Calculated properties

[r2SCAN+D4] tetragonal lithium copper aluminum telluride (LiCuAl₂Te₄) [I4̄] (remark: doubtful: it includes the strain energy of another functional's geometry): ΔH_f = -0.61 eV atom⁻¹
[r2SCAN meta-GGA] Fe4Ni5Pd2 [C2/m]: ΔH_f = -0.03 eV atom⁻¹
[r2SCAN+U] tetragonal cesium thallium neptunium oxide (Cs₄TlNp₃O₁₂) [I4/mmm]: ΔH_f = -2.49 eV atom⁻¹
[r2SCAN meta-GGA] Cd3HgZn4Te8 [R3m]: ΔH_f = -0.50 eV atom⁻¹
[r2SCAN meta-GGA] orthorhombic Ba₆SrYb₂Al₆O₁₈ [Pnnm]: ΔH_f = -3.19 eV atom⁻¹
[r2SCAN meta-GGA] monoclinic Mg-Ag-Ga compound Mg₂Ag₃Ga [P2/m]: ΔH_f = -0.13 eV atom⁻¹
[TM] tetragonal ordered ZrVSi₀.₂₅Ge₀.₇₅ [I4mm] (remark: doubtful: it includes the strain energy of another functional's geometry): ΔH_f = -0.83 eV atom⁻¹
[HSE06 hybrid DFT] orthorhombic Mg-Rh-Cu-In compound MgRhCuIn [Pmmm]: ΔH_f = -0.43 eV atom⁻¹